First-principles data

formula  symmetry  theory  remark  result
BaSrCa2O4  #123  DFT-r2SCAN  -  enthalpy of formation -2.9 eV atom⁻¹
Ba2PtGaAl2  P4mm  DFT-r2SCAN  -  orbital-resolved DOS at EF for Ba 5d (eV⁻¹ per Ba atom) 0.52; orbital-resolved DOS at EF for Pt 5d (eV⁻¹ per Pt atom) 0.14; orbital-resolved DOS at EF for Ga 4s (eV⁻¹ per Ga atom) 0.014; orbital-resolved DOS at EF for Ga 4p (eV⁻¹ per Ga atom) 0.22; orbital-resolved DOS at EF for Al 3p (eV⁻¹ per Al atom) 0.27
amorphous Ti0.5Y0.5O1.07N0.46/4H-SiC stack  -  dielectric-dependent PBE0  a learned potential made the glass  computed forbidden gap width of the dielectric 4.01 eV
Al3AsTe3  Cm  r2SCAN + SOC  The undoped crystal's own electrons and holes change the coefficient by 10 μV/K or more up to 10¹⁹ per cm³ at 900 K, and the second set's often at heavier doping and lower temperature too. Those values hang on the gap, and on giving electrons and holes the same relaxation time. r2SCAN usually makes a gap too narrow. HSE06 gives these bands a gap of 1.13 eV  undoped electrical conductivity over relaxation time at 600 K 0.0034 ×10¹⁸ per Ω m s; undoped electrical conductivity over relaxation time at 900 K 0.089 ×10¹⁸ per Ω m s